Calculated properties

TeSe2 (space group R-3m), Sn on Te's site, in the growth that favours it most
functional: r²SCAN+rVV10 with HSE06 band edges
remark: further charges may be stable
ΔH_f (E_F = E_VBM + E_g/2): 0.01 eV

ordered ZnSe0.75S0.25 (space group R3m, rhombohedral), V_Se, site 3a at 0 0 0.81, in the growth that favours it most
functional: r²SCAN with HSE06 band edges
remark: further charges may be stable
ΔH_f (E_F = E_VBM + E_g/2): 2.06 eV

BaAu2O4 (space group I4_1/a, tetragonal), Ni_Ba, in equilibrium with the phases into which the crystal would decompose
functional: r²SCAN with HSE06 band edges
remark: further charges may be stable
ΔH_f (E_F = E_VBM + E_g/2): 4.08 eV

silicon diselenide (space group P2_1/c, monoclinic), B_Si, site 4e at 0.16 0.15 0.28, in the growth that favours it most
functional: r²SCAN+rVV10 with HSE06 band edges
remark: further charges may be stable
ΔH_f (E_F = E_VBM + E_g/2): 0.15 eV

Rb3AuGe4 (space group Pmmn, orthorhombic), Ga_Ge, site 4e at 0.25 0.64 0.17, in the growth that favours it most
functional: r²SCAN with HSE06 band edges
ΔH_f (E_F = E_VBM + E_g/2): 0.54 eV

Cs(NH3)NH2 (space group Pnma, orthorhombic), V_N, site 4c at 0.49 0.25 0.74, in equilibrium with the phases into which the crystal would decompose
functional: r²SCAN with HSE06 band edges
remark: further charges may be stable
ΔH_f (E_F = E_VBM + E_g/2): 0.10 eV

MgZn2(AsO4)2 (space group P2_1/c, monoclinic), Mg_Zn, in the growth that favours it most
functional: r²SCAN with HSE06 band edges
ΔH_f (E_F = E_VBM + E_g/2): -0.04 eV

LaY7O12 (space group C2/c, monoclinic), F_O, site 8f at 0.13 0.36 0.03, in the growth that favours it most
functional: r²SCAN with HSE06 band edges
remark: further charges may be stable
ΔH_f (E_F = E_VBM + E_g/2): -1.04 eV

KZn2(BO3)Cl2 (space group R32, rhombohedral), V_O, in the growth that favours it most
functional: r²SCAN with HSE06 band edges
remark: further charges may be stable
ΔH_f (E_F = E_VBM + E_g/2): 1.97 eV

monoclinic YAM, V_Y, site 4e at 0.41 0.63 0.06, in the growth that favours it most
functional: r²SCAN with HSE06 band edges
ΔH_f (E_F = E_VBM + E_g/2): 1.93 eV

Ba3Sn2O7 (space group I4/mmm), K on Ba's site, site 4e at 0 0 0.19, in the growth that favours it most
functional: r²SCAN with HSE06 band edges
remark: further charges may be stable
ΔH_f (E_F = E_VBM + E_g/2): 0.33 eV

Cd3TeS2 (space group Fdd2, orthorhombic), Tb_Cd, site 16b at 0.0 0.24 0, in the growth that favours it most
functional: r²SCAN+rVV10 with HSE06 band edges
ΔH_f (E_F = E_VBM + E_g/2): 0.74 eV

CsNaTiO3 (space group Cmcm), Cs vacancy, in the growth that favours it most
functional: r²SCAN with HSE06 band edges
remark: further charges may be stable
ΔH_f (E_F = E_VBM + E_g/2): 0.36 eV

Li3P7 (space group P212121), interstitial H, in the growth that favours it most
functional: r²SCAN with HSE06 band edges
remark: further charges may be stable
ΔH_f (E_F = E_VBM + E_g/2): 1.48 eV

AgMg2InSe4 (space group Cm, monoclinic), Zn_In, in the growth that favours it most
functional: r²SCAN+rVV10 with HSE06 band edges
remark: further charges may be stable
ΔH_f (E_F = E_VBM + E_g/2): 0.39 eV

CaHfTi2O7 (space group P-1, triclinic), La_Ca, site 2i at 0.25 0.5 0.5, in the growth that favours it most
functional: r²SCAN with HSE06 band edges
remark: further charges may be stable
ΔH_f (E_F = E_VBM + E_g/2): -1.45 eV

Y3CuGeSe7 (space group P63), Tb on Y's site, in the growth that favours it most
functional: r²SCAN with HSE06 band edges
ΔH_f (E_F = E_VBM + E_g/2): 0.01 eV

HfSnSi2O7 (space group C2, monoclinic), F_O, site 4c at 0.14 0.19 0.26, in the growth that favours it most
functional: r²SCAN with HSE06 band edges
ΔH_f (E_F = E_VBM + E_g/2): 1.01 eV

Ga2TeSe4 (space group I4/m, tetragonal), P_Se, in the growth that favours it most
functional: r²SCAN+rVV10 with HSE06 band edges
ΔH_f (E_F = E_VBM + E_g/2): 0.92 eV

Cu2CdGeSe2S2 (space group Fmm2, orthorhombic), Mg_Cu, in the growth that favours it most
functional: r²SCAN with HSE06 band edges
ΔH_f (E_F = E_VBM + E_g/2): 0.56 eV

ZrSnS3 (space group Pnma, orthorhombic), Nb_Zr, in the growth that favours it most
functional: r²SCAN+rVV10 with HSE06 band edges
ΔH_f (E_F = E_VBM + E_g/2): 0.77 eV

Ca2Hf7O16 (space group R-3, rhombohedral), O_i, in the growth that favours it most
functional: r²SCAN with HSE06 band edges
ΔH_f (E_F = E_VBM + E_g/2): -0.32 eV

CuIn2PS2 (space group I-4m2, tetragonal), V_S, in the growth that favours it most
functional: r²SCAN with HSE06 band edges
remark: further charges may be stable
ΔH_f (E_F = E_VBM + E_g/2): 1.91 eV

orthorhombic lead zirconate, H_i, in the growth that favours it most
functional: r²SCAN with HSE06 band edges
remark: further charges may be stable
ΔH_f (E_F = E_VBM + E_g/2): 0.76 eV